a chalcopyrite cadmium germanium arsenide(101) slab (top layer a half layer of As, then Cd, from the bulk band edges) was studied in HSE, where its surface EA equals 4.18 eV.

Within r²SCAN, RuCoY2Si2 in P-4m2 is found to have a K0 of 109 GPa.

ZnAuLa2Si2 in P-6m2 was studied in r²SCAN, where its m(La) equals 0.04 μ_B.

V4Ag2CaO12 in P4/nbm was studied in r²SCAN, where its phonon cut-off frequency ν_max equals 974 cm^-1, its ωLO,max at Γ equals 963 cm^-1, its average phonon frequency equals 369 cm^-1, its Debye temperature ΘD based on the mean phonon frequency ⟨ω⟩ equals 709 K, its maximum phonon gap equals 119 cm^-1 and its zero-point energy equals 68.7 meV atom⁻¹.

BaZnSnS4 in Fdd2 was studied in r2SCAN+rVV10, where its band-gap shift per unit pressure equals 23.0 meV/GPa, its calculated band-gap deformation potential dE_g/d ln V equals -0.87 eV, its calculated volume deformation potential of the minimum direct band gap equals -0.87 eV and its bulk modulus equals 37.9 GPa.

Within r2SCAN + SOC, negative charge carriers (e⁻) in La2P3N7 in C2/c is found to have a thermoelectric power at room temperature and a carrier density of 1e+18 cm⁻³ of -601 μV K⁻¹, a thermoelectric power at room temperature and a carrier density of 1e+19 cm⁻³ of -404 μV K⁻¹, a thermoelectric power at room temperature and a carrier density of 1e+20 cm⁻³ of -217 μV K⁻¹ and a thermoelectric power at room temperature and a carrier density of 1e+21 cm⁻³ of -96 μV K⁻¹.

Within r2SCAN+U, Fe2Sr3TeO9 in P-3c1 is found to have an effective mass of holes in the a–b plane of 3.3 mₑ and a mh* along c of 4.5 mₑ.

Within r2SCAN+rVV10, Ag2Sn3Te4 in C2/m is found to have a calculated smallest direct gap including spin–orbit coupling (SOC) of 0.44 eV.

Within r²SCAN, IrTaSi in Pnma is found to have a real dielectric function ε1(633 nm) of 11 and an ε2 at 633 nm of 27.

orthorhombic Ba2SiO4 in Pnma was studied in r²SCAN, where its mh* (∥ a) equals 1.6 mₑ, its mh* along b equals 9.2 mₑ and its mh* along c equals 23 mₑ.

Within r²SCAN, ZrCuGaGe in P4/nmm is found to have an unscreened Drude plasma energy of 5.31 eV, a minimum Drude plasma frequency over polarization directions of 4.91 eV, a lowest plasmon energy ħω_pl of 16.47 eV, a solar-weighted absorptance of an optically thick sample of 41 %, a T_lum (film thickness 10 nm) of 31 % and a hyperbolic bandwidth of 0.00 eV.

Pd2InSb in P-6m2 was studied in HSE, where its calculated band gap Eg equals 0.00 eV.

Within r²SCAN, InPt12Hf3 in P4/mmm is found to have a shear modulus G of 98.4 GPa, a Young's modulus of elasticity of 260 GPa, a Poisson's ratio σ of 0.32, a ρ of 19.3 g/cm^3, a bulk modulus of 239 GPa and a universal anisotropy index (5G_V/GR + KV/KR − 6) of 0.38.

ThSiS in I4/mmm was studied in r²SCAN, where its Th 6d partial density of states at the Fermi level per eV per Th atom equals 0.12, its Th 5f partial density of states at the Fermi level per eV per Th atom equals 0.11, its Si 3p partial density of states at the Fermi level per eV per Si atom equals 0.16 and its S 3p partial density of states at the Fermi level per eV per S atom equals 0.020.

Sr4SeTe3 in Cmmm was studied in LDA, where its enthalpy of formation equals -1.85 eV/atom.

Within r2SCAN+rVV10, In2Te in P-3m1 is found to have a K0 of 31 GPa.

Within r2SCAN+rVV10, Sr3Y3MgSe8 in R-3m is found to have a Sr 4d partial density of states at the Fermi level per eV per Sr atom of 0.32, an Y 4d partial density of states at the Fermi level per eV per Y atom of 0.64 and a Se 4p partial density of states at the Fermi level per eV per Se atom of 0.024.

Within r²SCAN, Al2Pt4TiTh in R-3m is found to have an interband ε2 at 3 eV of 12 and an interband ε2 at 5 eV of 12.

Within r2SCAN+U, Ni2(OH)3Cl in R-3m is found to have an enthalpy of formation of -1.18 eV/atom.

Within r²SCAN, SrMgAgZn in R3m is found to have a Sr 4d partial density of states at the Fermi level per eV per Sr atom of 0.66, an Ag 4d partial density of states at the Fermi level per eV per Ag atom of 0.031 and a Zn 3d partial density of states at the Fermi level per eV per Zn atom of 0.004.

WTiZn2O6 in R3 was studied in HSE, where its size of the largest magnetic moment inside any tungsten atomic sphere equals 0.88 μ_B.

Within r2SCAN+rVV10, GaBiTe in Cm is found to have a stacking period per layer in the parent crystal of 7.36 angstrom and a d_min (interlayer, atom to atom) of 3.97 angstrom.

SnAg2Cl6 in R-3 was studied in r2SCAN+D3(BJ), where its calculated direct band gap equals 2.309 eV.

Within r2SCAN+rVV10, C6N3S2F8 in P-1 is found to have a ⟨q_Bader⟩(C) of 1.26 e, a ⟨q_Bader⟩(N) of -1.26 e, a ⟨q_Bader⟩(S) of 0.72 e and a ⟨q_Bader⟩(F) of -0.65 e.